Zr₂IrCu (space group Fm3̄m, #225) | r2SCAN | energy above hull: 90 meV/atom | cohesive energy: 6.15 eV/atom | states at Fermi level: 0.78 per eV per atom | unenhanced Sommerfeld coefficient: 7.40 mJ/(mol K²) | density: 10.32 g/cm³ | formation energy with spin-orbit coupling: -0.552 eV/atom
Sc₃Ir₂Si₄ (space group Pnma, #62) | r2SCAN | energy above hull: 2 meV/atom | cohesive energy: 6.03 eV/atom | states at Fermi level: 0.38 per eV per atom | unenhanced Sommerfeld coefficient: 8.01 mJ/(mol K²) | density: 7.14 g/cm³ | formation energy with spin-orbit coupling: -1.025 eV/atom